ordered Mg₀.₈Hg₀.₂Te in R3m, rhombohedral
functional: MACE-MPA-0 (machine-learned potential)
remark: without LO-TO splitting
maximum zone-center phonon frequency (no LO-TO splitting): 251 1/cm

Sr₂Pb₂DyCu₃O₈ in P4/mmm, tetragonal
functional: r²SCAN
Néel temperature excluding 4f moments: 232 K
mean-field ordering temperature excluding 4f moments: 394 K
Curie–Weiss temperature excluding 4f moments: -329 K
spin-wave bandwidth: 463 meV
maximum magnon velocity v_max: 140 km/s
minimum magnon velocity v_min: 3.7 km/s